DFT results

HfO2 (Pca21), Ti on Hf's site next to a vacancy of Hf
functional: r²SCAN
remark: Ti_Hf–v_Hf(-4) may not be converged; Ti_Hf–v_Hf can rearrange into a lower defect
metastable (3−/4−) transition level above the valence band: 0.97 eV